DFT results

* orthorhombic MnVSb2O8 (Cmmm): r2SCAN+U average spin moment ms per Mn site including the moments it induces 4 Bohr magnetons, average spin moment ms per V site including the moments it induces 2 Bohr magnetons
* triclinic CuSe4S2Br2 (P-1): r2SCAN+rVV10 net magnetization 0.00 Bohr magnetons per atom
* monoclinic Zr4ZnIn (C2/m), (110) face, 3.6 Å thin film: MACE-MPA-0 (machine-learned potential) surface energy γ 1.59 J m⁻²
* rhombohedral Mn2GaC (R3m): r2SCAN meta-GGA CIELAB lightness L* 78, a* 1, yellowness (b*) 5, CIELAB chroma C* 6
* monoclinic Y6As2PSe3 (C2/m): r2SCAN meta-GGA CIELAB lightness L* 48, a* -10, yellowness (b*) -15, CIELAB chroma C* 18
* Rh2P/ZnS(110) stack: r2SCAN with HSE06 band edges (remark: this method failed its lab check) electron injection barrier 1.26 eV, hole injection barrier 2.10 eV
* tetragonal SrTiPt2Al (I-4m2), Ge at the Al position (Ge(Al)), on 1 of 5 sublattice sites: r2SCAN meta-GGA substitutional energy 0.46 eV
* monoclinic Ba3U2PuO9 (Cm): r2SCAN+U unsigned on-site spin magnetic moment (Pu, w/ SOC) 4.07 Bohr magnetons, total ms (with SOC) 7.68 μB per formula unit
* Y6ZrO12 (R-3), (21-31) surface, ending in 2 O (out of 3 O) over O, 2 O, Y, Y, Y2Zr, Y, Y, 2 O, O, 3 O and 3 O, from the bulk band edges: HSE06 hybrid DFT surface ionisation energy 6.55 eV
* Hf5Ni2Ir (I4/mcm): r2SCAN meta-GGA shortest Ni–Ni distance 2.38 Å, first-neighbor distance r(Hf–Ni) 2.54 Å, first-neighbor distance r(Hf–Ir) 2.77 Å
* C13H18Cl2FeN4O (P1): r2SCAN+rVV10 Fe atomic magnetic moment μ(Fe) 3.41 Bohr magnetons, O atomic magnetic moment μ(O) 0.04 Bohr magnetons
* rhombohedral In4GaAs2Sb3 (R3m): r2SCAN meta-GGA lowest zone-center optical phonon frequency (negative if imaginary) 27.63 cm^-1, orientation-averaged phonon thermal conductivity at 300 K 11.11 W/mK, in-plane (⊥ c) lattice thermal conductivity at 300 K 12.01 W/mK, isotopically pure lattice thermal conductivity κ_pure at 300 K, averaged over x, y and z 11.17 W/mK